DFT results

crystal, space group, theory, remark, result
hexagonal Ir7Pd2, P-62m, PET-OMat-S (machine-learned potential), -, unit-cell volume (Z = 1) 133.2 Å³
Al2Cu, P4/mmm, PET-MAD-S 1.6 (machine-learned potential), -, unit-cell volume (3 atoms) 47.56 Å³
Zr2TaS5Te, Cm, vdW-DF3-opt1, -, unit-cell volume 405.8 Å³; number of formula units Z 2
cubic YB6, Pm-3m, GGA-PBEsol, -, unit-cell volume 67.70 Å³; number of atoms in the cell 7
rock-salt SnSe, Fm-3m, PET-OMAD-S (machine-learned potential), -, unit-cell volume 210.3 Å³; number of formula units Z 4
cubic HfScZn2, Fm-3m, rSCAN, -, unit-cell volume 287.6 Å³; number of atoms in the cell 16; volume per atom 17.97 Å³
Fe8S4Te3Se, I4mm, r²SCAN+D3(BJ), -, unit-cell volume 583.8 Å³; number of atoms in the cell 32; volume per atom 18.24 Å³
tetragonal Nb2NiPtSi4, P-4m2, SOGGA, -, unit-cell volume (Z = 1) 112.7 Å³
tetragonal W2Co, P42/mnm, r²SCAN, -, unit-cell volume (Z = 10) 423.6 Å³; volume per atom 14.12 Å³
monoclinic Li3TaO4, C2/m, SevenNet-l3i5 (machine-learned potential), -, unit-cell volume (Z = 2) 154.5 Å³
tetragonal AlP, P42/mnm, PET-OMat-S (machine-learned potential), -, unit-cell volume (8 atoms) 174.8 Å³
Y2Mo2O7, I41/a, r²SCAN+U, -, unit-cell volume 546.0 Å³; number of atoms in the cell 44
tetragonal Mo2CuAl5, P42/nnm, r²SCAN, -, unit-cell volume 230.2 Å³; number of atoms in the cell 16
trigonal Na2CaO2, P-3m1, r²SCAN, -, unit-cell volume 67.90 Å³; number of formula units Z 1
tetragonal Mn3Cu, P4/nmm, r²SCAN, -, unit-cell volume 111.6 Å³; number of formula units Z 2
monoclinic InGa2BN4, Cm, MACE-MPA-0 (machine-learned potential), -, unit-cell volume (16 atoms) 176.7 Å³; volume per atom 11.04 Å³
monoclinic Sr2Zn3(PO4)2(TeO3)2, P21/c, r²SCANh, -, unit-cell volume 624.2 Å³; number of formula units Z 2
trigonal W2Ti2STe7, P3m1, r²SCAN+rVV10, -, unit-cell volume 308.4 Å³; number of formula units Z 1
LaCuO3, Pnma, r²SCAN, -, unit-cell volume 229.6 Å³; number of formula units Z 4
monoclinic CuAsN2, C2, r²SCAN, -, unit-cell volume 370.5 Å³; number of atoms in the cell 32
GeTiO4, Cmmm, rigid-ion Morse (force field), -, unit-cell volume 119.1 Å³; number of atoms in the cell 12
AgSc(SO4)2, C2/m, r²SCAN, -, unit-cell volume (24 atoms) 329.5 Å³
orthorhombic Cs2TlCuVTe4, P212121, r²SCAN, -, unit-cell volume (Z = 4) 1371 Å³
tetragonal Ca2In, I4/mmm, MACE-MPA-0 (machine-learned potential), -, unit-cell volume (6 atoms) 198.9 Å³
orthorhombic LaPd3Ge, Imma, GGA-PBEsol, -, unit-cell volume (Z = 4) 388.8 Å³
WNb2Mo3Co7, R3m, r²SCAN, doubtful, "unit-cell volume (hexagonal axes, 39 atoms) 514.4 Å³; volume per atom 13.19 Å³"
rhombohedral Zr2OsCo3, R-3m, GGA-PBE, -, unit-cell volume (hexagonal axes) 261.7 Å³; number of formula units Z 3; volume per atom 14.54 Å³
monoclinic Ca4Cu2S5O, C2/m, SevenNet-0 (machine-learned potential), -, unit-cell volume (Z = 2) 469.5 Å³
tetragonal Ir2PdIn3, P4/mmm, r²SCAN, -, unit-cell volume 101.9 Å³; number of atoms in the cell 6
orthorhombic Hf2CoRu2Si4, Imm2, GGA-PBEsol, -, unit-cell volume 277.5 Å³; number of atoms in the cell 18
powellite (CaMoO4), -, PET-MAD-S 1.6 (machine-learned potential), -, unit-cell volume 311.6 Å³; number of formula units Z 4
Sr4TeSe3, Pm-3m, PET-OMAD-S (machine-learned potential), -, unit-cell volume 251.4 Å³; number of formula units Z 1